Computed values

- Y3RuGa3Sn2 (P-62m): r²SCAN energy above hull (E_hull) 36 meV atom⁻¹, cohesive energy 4.44 eV per atom, total density of states (TDOS) at E_F 0.29 per eV per atom, band-structure Sommerfeld coefficient γ_band 6.12 mJ/(mol K²), crystallographic density D_x 6.85 g/cc, formation energy with SOC -0.702 eV per atom
- K₃Cu₂VCl₉ (P3̄m1, no. 164): r²SCAN+U energy above hull (E_hull) 30 meV atom⁻¹, total density of states (TDOS) at E_F 0.16 per eV per atom, band-structure Sommerfeld coefficient γ_band 5.9 mJ/(mol K²), crystallographic density D_x 2.92 g/cc
- K4CaPu3O8 (R-3m): r²SCAN energy above hull (E_hull) 0.0 meV atom⁻¹, cohesive energy 5.11 eV per atom, total density of states (TDOS) at E_F 0.46 per eV per atom, band-structure Sommerfeld coefficient γ_band 17.3 mJ/(mol K²), crystallographic density D_x 6.50 g/cc, formation energy with SOC -2.739 eV per atom
- MgRhSb (Pnma, no. 62): r²SCAN energy above hull (E_hull) 88 meV atom⁻¹, cohesive energy 3.75 eV per atom, total density of states (TDOS) at E_F 0.54 per eV per atom, band-structure Sommerfeld coefficient γ_band 3.81 mJ/(mol K²), crystallographic density D_x 7.12 g/cc, formation energy with SOC -0.513 eV per atom
- AuGeS (Pca2₁, no. 29): r²SCAN energy above hull (E_hull) 67 meV atom⁻¹, cohesive energy 3.55 eV per atom, total density of states (TDOS) at E_F 0.29 per eV per atom, band-structure Sommerfeld coefficient γ_band 2.04 mJ/(mol K²), crystallographic density D_x 8.47 g/cc, formation energy with SOC -0.145 eV per atom
- Ca6PtAs2 (P-62m): r²SCAN+rVV10 energy above hull (E_hull) 57 meV atom⁻¹, cohesive energy 3.84 eV per atom, total density of states (TDOS) at E_F 0.43 per eV per atom, band-structure Sommerfeld coefficient γ_band 9.18 mJ/(mol K²), crystallographic density D_x 4.11 g/cc, formation energy with SOC -0.998 eV per atom
- NbMnNi4 (C2/m): r²SCAN energy above hull (E_hull) 109 meV atom⁻¹, cohesive energy 4.89 eV per atom, total density of states (TDOS) at E_F 0.51 per eV per atom, band-structure Sommerfeld coefficient γ_band 7.20 mJ/(mol K²), crystallographic density D_x 8.75 g/cc
- Y3InO (Ama2): r²SCAN+rVV10 energy above hull (E_hull) 39 meV atom⁻¹, cohesive energy 5.28 eV per atom, total density of states (TDOS) at E_F 0.38 per eV per atom, band-structure Sommerfeld coefficient γ_band 4.45 mJ/(mol K²), crystallographic density D_x 5.20 g/cc